Calculated properties

r²SCAN run on Mn2NbAl (Fm-3m), (210) surface finished: surface formation energy = 1.99 J/m2
r²SCAN run on CuPt-type InGaAs2, (11-20) face finished: surface formation energy = 0.57 J/m2
r²SCAN run on Pm2YSi2 (P4/mbm), (001) face finished: surface formation energy = 1.30 J/m2
PBEsol run on PdCu4 (C2/m), (010) face, t_film = 5.5 Å finished: surface formation energy = 1.84 J/m2